When vacancy-mediated S self-diffusion in rock-salt magnesium sulphide (ion charge: -2, path: the easiest) is calculated with HSE06 on a learned potential's paths, the migration energy is 1.72 eV. We ran r2SCAN + spin-orbit coupling on monoclinic germanium arsenide (C2/m) (remark: The undoped crystal's own electrons and holes change the coefficient by 10 μV/K or more up to 10¹⁹ per cm³ at 900 K, and the second set's often at heavier doping and lower temperature too. Those values hang on the gap, and on giving electrons and holes the same relaxation time. r2SCAN usually makes a gap too narrow. HSE06 gives these bands a gap of 0.93 eV) and found that its Seebeck coefficient at zero doping and T = 600 K is -131 μV K⁻¹ and its Seebeck coefficient at zero doping and T = 900 K is -89 μV K⁻¹. We ran r2SCAN0, of the electrons alone, at long wavelengths on La3Re5O22 (R-3) and found that its n is 1.790 and its birefringence is 0.081. When Mg4NiPd3 (R-3m) (non-spin-polarized) is calculated with r2SCAN, the heat of formation is -0.5 eV per atom. When Lu3CuO6 (P-1) is calculated with MACE-MPA-0 (machine-learned potential) (remark: without LO-TO splitting), the highest optical phonon frequency at Γ is 614 1/cm. We ran r2SCAN on UFe2Al10 (Cmcm) and found that its electronic density of states at the Fermi level N(EF) is 0.45 per eV per atom. When Pt2ZnAl2 (P-3m1) is calculated with r2SCAN (remark: metallic, and in good metals electrons carry most of the heat), the K/μ is 2.54, the longitudinal sound velocity is 4.80 km s⁻¹, the S-wave velocity VS is 2.44 km s⁻¹, the average speed of sound is 2.74 km s⁻¹, the θD is 324 K and the theoretical minimum κL is 0.85 W/m·K. We ran r2SCAN+U on BaV(PO4)2 (P-1) and found that its first-neighbor distance r(P–O) is 1.51 Å, its first-neighbor distance r(V–O) is 1.85 Å and its first-neighbor distance r(Ba–O) is 2.87 Å. When YNbNi2Sn2 (Pmn21) is calculated with r2SCAN, the main component Vzz of the EFG tensor at Y is -1.98 ×10²¹ V/m², the EFG asymmetry (Y) is 0.99, the main component Vzz of the EFG tensor at Nb is -2.51 ×10²¹ V/m², the EFG asymmetry (Nb) is 0.91, the Nb NQCC (absolute value) is 19.4 MHz and the highest Nb NQR frequency is 3.00 MHz. When the ordered Ba2.5Sr0.5Mg2(001) surface (P4/mmm) (Ba termination above Mg and, on the other side, Sr termination above Ba) is calculated with r2SCAN, the γ_avg is 0.31 J m-2 and the average tensile surface stress (τ11 + τ22)/2 is 0.2 N/m. We ran r2SCAN on Ti4FeC5 (I4/m) and found that its bulk elastic modulus is 252 GPa. We ran r2SCAN+rVV10 on Rb3AgI2 (I4/mmm) and found that its electron DOS effective mass is 2.2 m_0, its effective conduction band density of states (300 K) is 8e+19 cm⁻³, its energy difference between the first and second conduction bands is 0.93 eV, its mh* is 3.7 m_0, its effective hole mass for density of states calculations is 11 m_0 and its valence band effective density of states Nv at room temperature is 9e+20 cm⁻³. We ran r2SCAN on LiCu2Ge (Fm-3m) and found that its volume-normalized absorption cross section of a small nanosphere in water (400–700 nm) is 24 μm²/μm³ and its volume-normalized absorption cross section of a small nanosphere in water (700–1350 nm) is 1.9 μm²/μm³. We ran HSE06 + spin-orbit coupling on p-type carriers in ordered InAs0.25P0.75 (P-43m) and found that its absolute Seebeck coefficient S(T = 900 K) at doping level N = 1e+18 cm⁻³ is 659 μV K⁻¹, its absolute Seebeck coefficient S(T = 900 K) at doping level N = 1e+19 cm⁻³ is 464 μV K⁻¹, its absolute Seebeck coefficient S(T = 900 K) at doping level N = 1e+20 cm⁻³ is 274 μV K⁻¹ and its absolute Seebeck coefficient S(T = 900 K) at doping level N = 1e+21 cm⁻³ is 117 μV K⁻¹. When HoTm5N6 (C2/m) is calculated with r2SCAN, the electron DOS effective mass is 0.59 m_0, the effective conduction band density of states (300 K) is 1.1e+19 cm⁻³, the energy difference between the first and second conduction bands is 1.62 eV, the mh* is 0.47 m_0, the effective hole mass for density of states calculations is 1.1 m_0 and the valence band effective density of states Nv at room temperature is 3.1e+19 cm⁻³. We ran r2SCAN+U on Rb2Nb6VCl18 (R-3) and found that its √⟨u²⟩ per Cartesian component for Rb at 0 K is 0.059 Å, its √⟨u²⟩ per Cartesian component for Nb at 0 K is 0.035 Å, its √⟨u²⟩ per Cartesian component for V at 0 K is 0.047 Å and its √⟨u²⟩ per Cartesian component for Cl at 0 K is 0.055 Å.